{"formula": "Bi2MoO6(100)/Ge(110) interface", "xc": "r2SCAN+rVV10", "work of separation W_sep [J m⁻²]": 1.04, "d_min (film–substrate) [Å]": 1.82, "dipole potential step across the interface [eV]": 0.00211}
{"formula": "hexagonal Sc2CS", "sg": "#194", "xc": "HSE06", "computed min. direct gap [eV]": 1.30, "computed Eg^SOC [eV]": 0.37, "computed lowest direct energy gap with spin–orbit effects [eV]": 1.30}
{"formula": "hexagonal Mn3CrO8 (manganese chromium oxide)", "sg": "#186", "xc": "r2SCAN+U", "√⟨u²⟩ per Cartesian component for Mn at 0 K [Å]": 0.035, "√⟨u²⟩ per Cartesian component for Cr at 0 K [Å]": 0.036, "√⟨u²⟩ per Cartesian component for O at 0 K [Å]": 0.051}
{"formula": "tetragonal BaErMn2O5 (barium erbium manganese oxide)", "sg": "#129", "xc": "r2SCAN+U", "Fermi-level DOS projected onto Ba 5d orbitals (per eV per Ba atom)": 0.001, "Fermi-level DOS projected onto Er 5d orbitals (per eV per Er atom)": 0.005, "Fermi-level DOS projected onto Mn 3d orbitals (per eV per Mn atom)": 0.17, "Fermi-level DOS projected onto O 2p orbitals (per eV per O atom)": 0.046}
{"formula": "monoclinic Ca-Sc-Bi compound CaSc5Bi6", "sg": "#12", "xc": "r2SCAN+rVV10", "unscreened free-carrier plasma energy ħω_p [eV]": 2.85, "lowest-energy plasmon [eV]": 14.82, "interband absorption edge [eV]": 0.42, "αs (opaque sample) [%]": 55, "fraction of daylight transmitted by a 10-nm-thick film [%]": 28, "hyperbolic spectral bandwidth Δ(ħω) [eV]": 0.00}
{"formula": "C14 HfAl2", "sg": "P63/mmc", "case": "neutral Hf vacancy, Hf-rich", "xc": "r2SCAN", "formation energy before geometry optimization [eV]": 3.18}
{"formula": "rhombohedral HfZnPN", "sg": "#166", "xc": "HSE06 + SOC", "undoped electrical conductivity over relaxation time along the a axis at 600 K [×10¹⁸ per Ω m s]": 0.0054, "undoped electrical conductivity over relaxation time along the a axis at 900 K [×10¹⁸ per Ω m s]": 0.13, "σc/τ (undoped, 600 K) [×10¹⁸ per Ω m s]": 0.0017, "σc/τ (undoped, 900 K) [×10¹⁸ per Ω m s]": 0.034}
{"formula": "pyrochlore terbium stannate", "xc": "HSE06", "remark": "4f levels left out", "computed min. direct gap [eV]": 4.54, "computed Eg^SOC [eV]": 4.52, "computed lowest direct energy gap with spin–orbit effects [eV]": 4.52}
{"formula": "Eu3MoO6", "sg": "R-3", "xc": "r2SCAN", "magnetic moment on the europium atom [Bohr magnetons]": 6.37}
{"formula": "BaAuSi3", "sg": "I4mm", "xc": "r2SCAN", "C11 [GPa]": 146, "C12 [GPa]": 56.9, "C13 [GPa]": 46.4, "C33 [GPa]": 135, "C44 [GPa]": 65.8, "C66 [GPa]": 50.2}
{"formula": "orthorhombic La2ZnSb (lanthanum zinc antimonide)", "sg": "#38", "xc": "r2SCAN+rVV10", "absolute value of eQV_zz/h at the antimony nucleus [MHz]": 106, "frequency of the uppermost Sb NQR line [MHz]": 31.6}
{"formula": "monoclinic MgCoO2 (magnesium cobalt oxide)", "sg": "#11", "xc": "r2SCAN+U", "√⟨u²⟩ per Cartesian component for Mg at 298 K [Å]": 0.066, "√⟨u²⟩ per Cartesian component for Co at 298 K [Å]": 0.063, "√⟨u²⟩ per Cartesian component for O at 298 K [Å]": 0.068}
{"formula": "trigonal magnesium orthosilicate", "sg": "#164", "case": "Ni substituting for Si, site fraction 1/6", "xc": "PBEsol", "total magnetic moment per cell [Bohr magnetons]": 4, "max. atomic spin moment ms [Bohr magnetons]": 1.913}
{"formula": "amorphous Fe39Co31B20Si10", "xc": "r2SCAN", "remark": "a learned potential made the glass", "harmonic specific heat at 500 K [kJ/(kg K)]": 0.521, "harmonic specific heat at 600 K [kJ/(kg K)]": 0.532}
{"formula": "trigonal Sn2TiO4 (tin titanium oxide)", "sg": "#164", "xc": "HSE06", "remark": "without LO-TO splitting", "top zone-centre optical mode [1/cm]": 730}
{"formula": "monoclinic Cu(C4H4N2)(SCN)", "sg": "#4", "case": "vacant H site, 2a position with (x, y, z) = (0.38, 0.57, 0.39)", "xc": "HSE06", "(0/1−) charge transition level above the VBM [eV]": 1.65, "(0/1−) charge transition level below the CBM [eV]": 0.85}
{"formula": "La3CoGaS7", "sg": "P63", "case": "(10-10) surface, ending in half a plane of Co over S, S, LaS, LaS, GaS, La, S, S, S, S, La, GaS, LaS, LaS, S, S and 2 Co, from the bulk band edges", "xc": "HSE06", "valence band maximum below the vacuum level [eV]": 6.0}
{"formula": "tetragonal Ti-Mn compound Ti2Mn", "sg": "#139", "xc": "r2SCAN", "ε2^inter(0.5 eV)": 12, "ε2^inter(0.75 eV)": 23, "ε2^inter(1 eV)": 30, "ε2^inter(1.25 eV)": 27, "ε2^inter(1.5 eV)": 31, "ε2^inter(2 eV)": 26}
{"formula": "VNi", "sg": "Cmmm", "case": "on the lattice of VRh", "xc": "r2SCAN", "lowest optical phonon frequency at Γ (imaginary shown as negative) [1/cm]": 85.91}
{"formula": "monoclinic BaNiScTe3 (barium nickel scandium telluride)", "sg": "#12", "xc": "r2SCAN+rVV10", "Fermi-level DOS including spin-orbit effects [per eV per atom]": 0.31}
{"formula": "Ge2SSe3", "sg": "P-1", "case": "on the lattice of Hf2SSe3", "xc": "r2SCAN+rVV10", "remark": "without LO-TO splitting", "top zone-centre optical mode [1/cm]": 307}
{"formula": "tetragonal Si7C", "sg": "#115", "xc": "r2SCAN", "lowest optical phonon frequency at Γ (imaginary shown as negative) [1/cm]": 126.1, "lattice thermal conductivity at 300 K, averaged over x, y and z [W/m·K]": 40.70, "lattice thermal conductivity κ⊥ (normal to c) at 300 K [W/m·K]": 42.31, "c-axis component of the lattice thermal conductivity tensor at 300 K [W/m·K]": 37.49, "average lattice thermal conductivity of the isotopically pure crystal at 300 K [W/m·K]": 41.90}
{"formula": "La4N2O3", "sg": "C2/m", "case": "neutral O vacancy (6-fold site), 45-atom cell", "xc": "PBEsol", "remark": "doubtful", "total magnetic moment per cell [Bohr magnetons]": 0.250, "max. atomic spin moment ms [Bohr magnetons]": 0.009}
{"formula": "monoclinic KCdMnCl6 (potassium cadmium manganese chloride)", "sg": "#15", "xc": "r2SCAN+U+rVV10 shifted to the HSE06 gap", "long-wavelength refractive index": 1.81, "electronic part of the relative permittivity (εel)": 3.27, "refractive index at 589 nm": 1.85, "Δn (long-wavelength limit)": 0.195, "Δn at 589 nm": 0.473, "E_onset (direct absorption, α = 1/μm) [eV]": 1.98}